Q: What does r2SCAN with HSE06 band edges give for an indium-on-gallium antisite (In_Ga) in CuPt-ordered In₀.₅Ga₀.₅P (Δμ at the growth limit of lowest defect ΔHf) (remark: Its formation energy is below zero at every Fermi level, so either the crystal takes up this defect in bulk, or a competing phase that would limit it isn't listed)?
A: The formation energy (charge 0, Fermi level at VBM) is -0.15 eV.

Task: estimate the r2SCAN with HSE06 band edges result for O vacancy in HfAs8O18 (C2/c) (site 8f at 0.05 0.46 0.15, in the growth that favours it most) (remark: further charges may be stable; From another starting structure this defect rearranged the whole cell, so a lower form exists, its energies are upper limits, and its levels may be wrong).
Answer: formation energy (charge +2, Fermi level at VBM) -1.65 eV, formation energy (charge +1, Fermi level at VBM) -0.24 eV and formation energy (charge 0, Fermi level at VBM) 0.77 eV

Q: What does r2SCAN+rVV10 with HSE06 band edges give for a strontium vacancy (V_Sr) in ordered SrSe₀.₇₅S₀.₂₅ (R-3m) (Wyckoff position 6c at (0, 0, 0.13), growth conditions giving the defect its lowest formation energy)?
A: The formation energy (charge +2, Fermi level at VBM) is 2.08 eV, the formation energy (charge -1, Fermi level at VBM) is 3.27 eV and the formation energy (charge -2, Fermi level at VBM) is 4.18 eV.

Q: What does r2SCAN with HSE06 band edges give for Cu on Ag's site in AgCuS (Pnma) (in the growth that favours it most)?
A: The formation energy (charge 0, Fermi level at VBM) is 0.23 eV and the formation energy (charge -2, Fermi level at VBM) is 3.12 eV.

Task: estimate the r2SCAN+rVV10 with HSE06 band edges result for carbon on the antimony site (C_Sb) in Ba₅Sb₄ (Cmce) (Wyckoff position 8f (0, 0.11, 0.61), at the chemical potential limit most favorable to the defect).
Answer: formation energy (charge +1, Fermi level at VBM) 4.26 eV, formation energy (charge 0, Fermi level at VBM) 3.86 eV and formation energy (charge -1, Fermi level at VBM) 4.32 eV

Q: What does r2SCAN with HSE06 band edges give for sodium on the strontium site (Na_Sr) in SrSeO₃ (P2₁/m) (Δμ at the growth limit of lowest defect ΔHf) (remark: further charges may be stable)?
A: The formation energy (charge 0, Fermi level at VBM) is 1.55 eV and the formation energy (charge -1, Fermi level at VBM) is 2.38 eV.

Task: estimate the r2SCAN+rVV10 with HSE06 band edges result for a tellurium vacancy (V_Te) in HgCu₂SiTe₃Se (Cm) (at (0.64, 0, 0.21) on Wyckoff site 2a, growth optimized to form this defect) (remark: further charges may be stable).
Answer: formation energy (charge -1, Fermi level at VBM) 2.06 eV and formation energy (charge -2, Fermi level at VBM) 3.07 eV

Q: What does r2SCAN with HSE06 band edges give for a native oxygen interstitial (Oᵢ) in δ-WO₃ (Δμ at the growth limit of lowest defect ΔHf)?
A: The formation energy (charge +2, Fermi level at VBM) is -0.28 eV, the formation energy (charge 0, Fermi level at VBM) is 2.87 eV, the formation energy (charge -1, Fermi level at VBM) is 5.70 eV and the formation energy (charge -2, Fermi level at VBM) is 7.83 eV.

Task: estimate the r2SCAN with HSE06 band edges result for a native indium interstitial (Inᵢ) in cubic spinel In₂ZnS₄ (Δμ at the growth limit of lowest defect ΔHf) (remark: further charges may be stable).
Answer: formation energy (charge +3, Fermi level at VBM) -2.39 eV, formation energy (charge +2, Fermi level at VBM) -1.00 eV, formation energy (charge +1, Fermi level at VBM) 0.55 eV, formation energy (charge 0, Fermi level at VBM) 2.87 eV and formation energy (charge -1, Fermi level at VBM) 5.10 eV

Task: estimate the r2SCAN with HSE06 band edges result for a native tellurium interstitial (Teᵢ) in Ta₂O₉Te₂ (P2₁/c) (Δμ at the growth limit of lowest defect ΔHf) (remark: further charges may be stable).
Answer: formation energy (charge +6, Fermi level at VBM) -9.89 eV, formation energy (charge +4, Fermi level at VBM) -7.54 eV, formation energy (charge +3, Fermi level at VBM) -4.70 eV, formation energy (charge +2, Fermi level at VBM) -2.57 eV, formation energy (charge +1, Fermi level at VBM) 0.28 eV and formation energy (charge 0, Fermi level at VBM) 3.07 eV

Q: What does r2SCAN with HSE06 band edges give for chlorine on the oxygen site (Cl_O) in thortveitite-type Sc₂Ge₂O₇ (C2/m) (Wyckoff position 2c at (0, 0, 0.5), growth conditions giving the defect its lowest formation energy) (remark: further charges may be stable; The perfect crystal gains by a distortion that a defect or a carrier set off in another calculation, so it is probably unstable at 0 K, and these numbers are for the undistorted form)?
A: The formation energy (charge +1, Fermi level at VBM) is -2.30 eV.

Q: What does r2SCAN with HSE06 band edges give for fluorine on the selenium site (F_Se) in HgCu₂SiSe₂S₂ (Fmm2) (Δμ at the growth limit of lowest defect ΔHf) (remark: further charges may be stable)?
A: The formation energy (charge +1, Fermi level at VBM) is 0.39 eV and the formation energy (charge -1, Fermi level at VBM) is 2.99 eV.

Q: What does r2SCAN with HSE06 band edges give for a magnesium-on-tellurium antisite (Mg_Te) in Mg₃TeO₆ (R3) (Δμ at the growth limit of lowest defect ΔHf) (remark: further charges may be stable)?
A: The formation energy (charge -3, Fermi level at VBM) is 15.40 eV and the formation energy (charge -4, Fermi level at VBM) is 20.27 eV.

Q: What does r2SCAN with HSE06 band edges give for lithium on the cadmium site (Li_Cd) in GaCdON (Pca2₁) (Δμ from equilibrium with the host's decomposition products)?
A: The formation energy (charge 0, Fermi level at VBM) is 2.50 eV and the formation energy (charge -1, Fermi level at VBM) is 3.33 eV.

Task: estimate the r2SCAN with HSE06 band edges result for chlorine on the sulfur site (Cl_S) in Ag₄Rb₂S₃ (C2/m) (Wyckoff position 4i (0.36, 0, 0.46), at the chemical potential limit that most favours the defect).
Answer: formation energy (charge +1, Fermi level at VBM) 0.59 eV, formation energy (charge 0, Fermi level at VBM) 1.51 eV and formation energy (charge -1, Fermi level at VBM) 2.59 eV

Q: What does r2SCAN with HSE06 band edges give for magnesium on the aluminum site (Mg_Al) in Al₂S₃ (I4₁/amd) (Wyckoff site 8e at 0, 0.25, 0.2, growth conditions giving the lowest defect formation energy) (remark: further charges may be stable)?
A: The formation energy (charge 0, Fermi level at VBM) is 0.90 eV and the formation energy (charge -1, Fermi level at VBM) is 1.45 eV.

Task: estimate the r2SCAN+rVV10 with HSE06 band edges result for an antimony-on-oxygen antisite (Sb_O) in anti-K2NiF4-type Ca₄Sb₂O (Δμ at the growth limit of lowest defect ΔHf) (remark: further charges may be stable).
Answer: formation energy (charge +2, Fermi level at VBM) 3.08 eV, formation energy (charge +1, Fermi level at VBM) 3.85 eV, formation energy (charge 0, Fermi level at VBM) 4.73 eV and formation energy (charge -1, Fermi level at VBM) 5.24 eV

Q: What does r2SCAN+rVV10 with HSE06 band edges give for a cadmium vacancy (V_Cd) in ordered Mg₀.₂Cd₀.₈S (R3m) (at (0, 0, 0.8) on Wyckoff site 3a, growth optimized to form this defect) (remark: further charges may be stable)?
A: The formation energy (charge +4, Fermi level at VBM) is 1.56 eV, the formation energy (charge +3, Fermi level at VBM) is 1.50 eV, the formation energy (charge +2, Fermi level at VBM) is 1.39 eV, the formation energy (charge 0, Fermi level at VBM) is 2.60 eV, the formation energy (charge -1, Fermi level at VBM) is 3.29 eV and the formation energy (charge -2, Fermi level at VBM) is 4.56 eV.

Q: What does r2SCAN+rVV10 with HSE06 band edges give for an antimony vacancy (V_Sb) in kermesite (Sb₂OS₂) (Wyckoff position 2i (0.33, 0.85, 0.59), at the chemical potential limit that most favours the defect) (remark: further charges may be stable)?
A: The formation energy (charge +1, Fermi level at VBM) is 0.56 eV, the formation energy (charge 0, Fermi level at VBM) is 2.18 eV, the formation energy (charge -1, Fermi level at VBM) is 2.80 eV and the formation energy (charge -3, Fermi level at VBM) is 4.87 eV.

Task: estimate the r2SCAN with HSE06 band edges result for a hafnium vacancy (V_Hf) in Hf₂N₂S (P-3m1) (Δμ at the growth limit of lowest defect ΔHf).
Answer: formation energy (charge +2, Fermi level at VBM) 5.09 eV, formation energy (charge -3, Fermi level at VBM) 8.32 eV and formation energy (charge -4, Fermi level at VBM) 9.15 eV

Q: What does r2SCAN+rVV10 with HSE06 band edges give for a sulfur vacancy (V_S) in ThK₂SeS₂ (C2/m) (Δμ at the growth limit of lowest defect ΔHf) (remark: further charges may be stable)?
A: The formation energy (charge +2, Fermi level at VBM) is -3.35 eV, the formation energy (charge +1, Fermi level at VBM) is -1.39 eV and the formation energy (charge 0, Fermi level at VBM) is 1.69 eV.

Q: What does r2SCAN with HSE06 band edges give for aluminum on the scandium site (Al_Sc) in Sc₂S₃ (P-1) (Wyckoff position 2i (0.33, 0.84, 0.48), at the chemical potential limit that most favours the defect)?
A: The formation energy (charge +2, Fermi level at VBM) is 0.42 eV, the formation energy (charge +1, Fermi level at VBM) is 0.35 eV and the formation energy (charge 0, Fermi level at VBM) is 0.36 eV.

Task: estimate the r2SCAN with HSE06 band edges result for a hydrogen interstitial defect (Hᵢ) in Sr₂OCN₂ (R-3m) (Δμ at the growth limit of lowest defect ΔHf).
Answer: formation energy (charge +1, Fermi level at VBM) -1.07 eV, formation energy (charge 0, Fermi level at VBM) 2.82 eV and formation energy (charge -1, Fermi level at VBM) 4.72 eV

Q: What does r2SCAN with HSE06 band edges give for N vacancy in Ge2ON2 (Cmc21) (in equilibrium with the phases into which the crystal would decompose) (remark: further charges may be stable)?
A: The formation energy (charge +3, Fermi level at VBM) is -0.64 eV, the formation energy (charge +2, Fermi level at VBM) is 0.30 eV, the formation energy (charge +1, Fermi level at VBM) is 0.21 eV, the formation energy (charge 0, Fermi level at VBM) is 2.77 eV, the formation energy (charge -1, Fermi level at VBM) is 5.57 eV and the formation energy (charge -2, Fermi level at VBM) is 10.10 eV.

Q: What does r2SCAN+rVV10 with HSE06 band edges give for a phosphorus-on-arsenic antisite (P_As) in ordered InAs₀.₅P₀.₅ (P-4m2) (Δμ at the growth limit of lowest defect ΔHf)?
A: The formation energy (charge 0, Fermi level at VBM) is 0.01 eV.

Task: estimate the r2SCAN with HSE06 band edges result for zinc on the gallium site (Zn_Ga) in beta-Ga₂Se₃ (at (0, 0.09, 0) on Wyckoff site 4a, growth optimized to form this defect) (remark: further charges may be stable).
Answer: formation energy (charge 0, Fermi level at VBM) 0.79 eV and formation energy (charge -1, Fermi level at VBM) 1.32 eV

Q: What does r2SCAN+rVV10 with HSE06 band edges give for oxygen on the arsenic site (O_As) in Ga₅As₃Se₃ (Pmm2) (Wyckoff position 1c at (0.5, 0, 0.25), growth conditions giving the defect its lowest formation energy)?
A: The formation energy (charge +1, Fermi level at VBM) is 1.69 eV, the formation energy (charge 0, Fermi level at VBM) is 2.45 eV and the formation energy (charge -1, Fermi level at VBM) is 2.93 eV.

Q: What does r2SCAN with HSE06 band edges give for fluorine on the oxygen site (F_O) in scheelite-type VScO₄ (I4₁/a) (Δμ at the growth limit of lowest defect ΔHf) (remark: further charges may be stable)?
A: The formation energy (charge +1, Fermi level at VBM) is -2.00 eV and the formation energy (charge 0, Fermi level at VBM) is 0.60 eV.

Q: What does r2SCAN with HSE06 band edges give for nitrogen on the oxygen site (N_O) in alpha-quartz-type AlPO₄ (Wyckoff position 6c at (0.16, 0.74, 0.78), growth conditions giving the defect its lowest formation energy)?
A: The formation energy (charge 0, Fermi level at VBM) is 2.54 eV and the formation energy (charge -1, Fermi level at VBM) is 6.25 eV.

Q: What does r2SCAN with HSE06 band edges give for a tin vacancy (V_Sn) in SnPtTe (Pca2₁) (Δμ at the growth limit of lowest defect ΔHf)?
A: The formation energy (charge 0, Fermi level at VBM) is 2.81 eV, the formation energy (charge -1, Fermi level at VBM) is 2.91 eV and the formation energy (charge -2, Fermi level at VBM) is 3.40 eV.

Q: What does r2SCAN with HSE06 band edges give for a sulfur vacancy (V_S) in CuSrSF (P4/nmm) (Δμ at the growth limit of lowest defect ΔHf)?
A: The formation energy (charge 0, Fermi level at VBM) is 2.36 eV, the formation energy (charge -1, Fermi level at VBM) is 5.12 eV and the formation energy (charge -2, Fermi level at VBM) is 7.92 eV.

Task: estimate the r2SCAN+rVV10 with HSE06 band edges result for a selenium vacancy (V_Se) in InBiSe₃ (R3m) (at (0, 0, 0.82) on Wyckoff site 3a, growth optimized to form this defect) (remark: further charges may be stable).
Answer: formation energy (charge +2, Fermi level at VBM) -0.14 eV and formation energy (charge 0, Fermi level at VBM) 1.57 eV